Computed values

Cl6CoIrK in C2, No. 5 by r2SCAN+U+rVV10 => other spins edge below the valence band top 0.02 eV, other spins edge above the conduction band bottom 0.27 eV
Cs2Sn2Ge2O7 in P-3m1 by r2SCAN shifted to the HSE06 gap => refractive index at 589 nm (across c) 1.99, refractive index at 589 nm (along c) 1.87
molybdenum(IV) bromide in C2/m, No. 12 by LDA => net moment 0.05 μB per atom
Ta4Rh5Sb5 in I-4 by r2SCAN => highest phonon frequency 263 cm-1, highest longitudinal phonon frequency at gamma 263 cm-1, mean phonon frequency 162 cm-1, Debye temperature of the mean phonon frequency 311 K, widest phonon gap 0 cm-1, zero point energy 30.2 meV/atom
Heusler HfRu2Sn by r2SCAN => mean on site force constant (Ru) 211 N/m, mean on site force constant (Hf) 217 N/m, mean on site force constant (Sn) 200 N/m
GaMoO6V in P4_2nm, No. 102 by r2SCAN+U => bulk modulus 245 GPa
BrNd3S8Si2 in C2/c, No. 15 by r2SCAN => nearest neighbours (Si–S) 2.11 Å, nearest neighbours (Nd–S) 2.89 Å, nearest neighbours (Nd–Br) 3.06 Å
O4TiV in P2_1/c, No. 14 by r2SCAN+U => energy above hull 55 meV/atom, density 4.23 g/cm³
Al5Ni2TaTi2 in P4/mbm, No. 127 by r2SCAN => states at Fermi level with spin-orbit coupling 0.65 per eV per atom, cohesive energy with spin-orbit coupling 4.85 eV/atom
wurtzite GaN in P63mc, Be on Ga's site next to Ca on Ga's site by HSE06 => binding energy (positive if they attract) (Fermi level at mid-gap) -0.35 eV, binding energy (positive if they attract) (Fermi level at the conduction band's bottom) -0.35 eV, binding energy (positive if they attract) (between neutral defects) 0.98 eV
C22H24CuN14O6 in P-1, No. 2 by r2SCAN+rVV10 => magnetisation 0.018 T
Bi (0001)/LiYF4 (112) interface by r2SCAN+rVV10 => spacing 2.69 Å
CuPu3S6 in Cmc2_1, No. 36 by r2SCAN => resistivity times mean free path along worst axis 360 ×10⁻¹⁶ Ω m², spin polarisation of current 100 %
C10H6Cd2Cl4CuN4O4 in C2/c by r2SCAN+rVV10 => field gradient Vzz (Cu) -11.5 ×10²¹ V/m², field gradient's asymmetry (Cu) 0.24, quadrupole coupling size (Cu) 61.0 MHz, highest NQR line (Cu) 30.8 MHz, field gradient Vzz (Cd) 2.73 ×10²¹ V/m², field gradient's asymmetry (Cd) 0.61
ZnGa3 in P-6m2, on the lattice of ZnAl3 by PBEsol => density of states within about 0.2 eV of the Fermi level 0.338 states/eV per atom, mean Fermi velocity 12.33 10⁵ m/s, Drude plasma energy (mean over directions) 12.07 eV, Drude plasma energy (in the basal plane) 12.57 eV, Drude plasma energy (along c) 11.01 eV, resistivity times mean free path, ρλ (mean over directions) 5.585 10⁻¹⁶ Ω m²
CaAl2Si2O7(OH)2·H2O in Pnma by r2SCAN => energy of formation -2.57 eV per atom [experimental value: CaAl2Si2O7(OH)2(H2O) (lawsonite, Cmcm): formation enthalpy -4846 kJ/mol (298 K)]
BrP7Sr2 in P2_13, No. 198 by r2SCAN => electronic permittivity 6.12, ionic permittivity 18.0, refractive index 2.47, birefringence 0.000, reflectance below the gap 0.180, electronic polarisability 36.4 Å³ per formula unit
La2VPt3Ge4 in P-4m2 by r2SCAN => states at Fermi level with spin-orbit coupling 0.30 per eV per atom
Al2HfIr3 in P4/mmm, No. 123 by r2SCAN => elastic constant (C11) 449 GPa, elastic constant (C12) 108 GPa, elastic constant (C13) 165 GPa, elastic constant (C33) 415 GPa, elastic constant (C44) 113 GPa, elastic constant (C66) 101 GPa
SrPd2Zn9 in I41/amd by r2SCAN => permittivity at 633 nm (ε1) -16, permittivity at 633 nm (ε2) 18
GaSe3Sn in Cmc2_1, No. 36 by r2SCAN+rVV10 => field gradient Vzz (Ga) -2.98 ×10²¹ V/m², field gradient's asymmetry (Ga) 0.77, quadrupole coupling size (Ga) 12.3 MHz, highest NQR line (Ga) 6.74 MHz, field gradient Vzz (Sn) 1.63 ×10²¹ V/m², field gradient's asymmetry (Sn) 0.07
N6ThY5 in C2/m, No. 12, neutral V(N), N-rich chemical potentials by r2SCAN => defect formation energy 4.31 eV
In2Se6Ti3 in C2/m, No. 12 by v2-sregTM => density of states within about 0.4 eV of the Fermi level 0.575 states/eV per atom
Cl5TiTl2 in Pmmm, No. 47 by r2SCAN+U+rVV10 => energy of formation -1.52 eV per atom
Br6Hg2Sr in C2/m, No. 12 by r2SCAN+rVV10 => mean electron mass 0.30 electron masses
Cd4MgSe5 in I-4, No. 82, valence-band holes by HSE06 + SOC => Seebeck coefficient at 300 K (doping 1e+18 per cm³) 523 μV/K, Seebeck coefficient at 300 K (doping 1e+19 per cm³) 326 μV/K, Seebeck coefficient at 300 K (doping 1e+20 per cm³) 148 μV/K, Seebeck coefficient at 300 K (doping 1e+21 per cm³) 49 μV/K
KLaSTe in R3m, No. 160 by r2SCAN+rVV10 => quadrupole coupling size (S) 0.278 MHz, highest NQR line (S) 0.139 MHz
Mn2Si2Sm in I4/mmm, No. 139 by r2SCAN => electrons per atom (filled shells, Sm 5d) 2.3, band centre from the Fermi level (filled shells, Sm 5d) -2.98 eV, electrons per atom (filled shells, Mn 3d) 5.7, band centre from the Fermi level (filled shells, Mn 3d) -3.13 eV, electrons per atom (filled shells, Si 3p) 3.2, band centre from the Fermi level (filled shells, Si 3p) -3.43 eV
L21 MnPd2Sn by MACE-MPA-0 (machine-learned potential) => lowest optical phonon at the zone centre (negative if imaginary) 105.9 cm⁻¹
alpha-caesium chloride in Pm-3m, No. 221 by HSE06+D3 => energy of formation -2.28 eV per atom [experimental value: formation enthalpy -447 kJ/mol, or -2.32 eV/atom (298 K)]
MoNi5Pt6 in Immm, No. 71 by r2SCAN + SOC => orbital moments (spins along a, Mo) -0.003 μB
F10I6Rb6Sn5 in C2/m, No. 12 by r2SCAN+rVV10 (remark: without LO-TO splitting) => top optical phonon 462 cm⁻¹